DFT results

* SbGaF6 [R-3], on the lattice of SbAlF6: WC wavenumber of the lowest-lying optical phonon at the Brillouin zone centre (negative if imaginary) 101.6 cm^-1
* Ca2ScO3Cl [P4/nmm], on the lattice of Sr2ScO3Cl: r2SCAN+D3(BJ)-ATM wavenumber of the lowest-lying optical phonon at the Brillouin zone centre (negative if imaginary) -121.7 cm^-1, average ε∞ 3.481, mean long-wavelength refractive index 1.866, ne − no -0.032
* CuAu2 [C2/m], on the lattice of PdAu2: SevenNet-l3i5 (machine-learned potential) wavenumber of the lowest-lying optical phonon at the Brillouin zone centre (negative if imaginary) 38.38 cm^-1
* ilmenite ZnSnO3, +3.6% axial strain in the [0001] direction: HISS wavenumber of the lowest-lying optical phonon at the Brillouin zone centre (negative if imaginary) 106.2 cm^-1
* Ni1 O6 Se1 Sr1 [P312], at p = 2 GPa: DFT-LDA wavenumber of the lowest-lying optical phonon at the Brillouin zone centre (negative if imaginary) 137.6 cm^-1
* Te [P3121], +1% uniaxial strain along [0001], other dimensions held: PET-OMat-S (machine-learned potential) wavenumber of the lowest-lying optical phonon at the Brillouin zone centre (negative if imaginary) 76.61 cm^-1
* Ga2Te3 [I41md]: DFT (PBEsol) wavenumber of the lowest-lying optical phonon at the Brillouin zone centre (negative if imaginary) 26.66 cm^-1
* Ga1 S1 [Pnnm]: DFT (PBEsol) wavenumber of the lowest-lying optical phonon at the Brillouin zone centre (negative if imaginary) 62.39 cm^-1
* Cu2 Ge1 Hg1 Se2 Te2 [Fmm2]: PET-MAD-S 1.6 (machine-learned potential) wavenumber of the lowest-lying optical phonon at the Brillouin zone centre (negative if imaginary) 33.78 cm^-1
* S5 Se1 Sn1 Zr2 [P3m1], at p = 2 GPa: PET-OMAD-S+D3(BJ) (machine-learned potential) wavenumber of the lowest-lying optical phonon at the Brillouin zone centre (negative if imaginary) 38.90 cm^-1
* Ge3 N8 Si1 Sn2 [R3m], -0.75% axial strain in the [0001] direction: DFT (PBEsol) wavenumber of the lowest-lying optical phonon at the Brillouin zone centre (negative if imaginary) 115.4 cm^-1, κl,avg (300 K) 15.93 W m-1 K-1, κph(300 K) perpendicular to the c axis 15.11 W m-1 K-1, c-axis component of the lattice thermal conductivity tensor at 300 K 17.56 W m-1 K-1, mean κ_lat of the monoisotopic crystal at T = 300 K 16.43 W m-1 K-1
* omega-phase Ti, -2.4% axial strain in the [1-100] direction: r2SCAN meta-GGA wavenumber of the lowest-lying optical phonon at the Brillouin zone centre (negative if imaginary) 149.7 cm^-1
* C3 Pb1 Si1 [R-3m]: rVV10 wavenumber of the lowest-lying optical phonon at the Brillouin zone centre (negative if imaginary) -519.3 cm^-1
* Bi1 Ir2 Sb1 Zr2 [P-4m2]: HSE06 hybrid DFT wavenumber of the lowest-lying optical phonon at the Brillouin zone centre (negative if imaginary) 97.66 cm^-1
* Ag1 Ga1 Mg2 O4 [I-42m], shear strain of +1.12% between the [001] and [100] directions: DFT (PBEsol) wavenumber of the lowest-lying optical phonon at the Brillouin zone centre (negative if imaginary) 81.25 cm^-1
* Ba3Sc4O9 [R-3]: MACE-MPA-0 (machine-learned potential) wavenumber of the lowest-lying optical phonon at the Brillouin zone centre (negative if imaginary) 51.96 cm^-1